First-principles data

1. Mn2Ta9S6 (No. 189): r2SCAN DOS(EF) 0.52 per eV per atom
2. LiSmCu2P2 (No. 164): r2SCAN DOS(EF) 0.063 per eV per atom